{"compound": "cubic ScCoRuGe", "space_group": "F-43m", "method": "r²SCAN", "energy above the convex hull [meV per atom]": 163, "cohesive energy [eV per atom]": 5.21, "electronic density of states at the Fermi level N(EF) [per eV per atom]": 0.10, "unenhanced Sommerfeld coefficient γ [mJ/(mol K²)]": 0.92, "mass density [g/cm^3]": 8.40}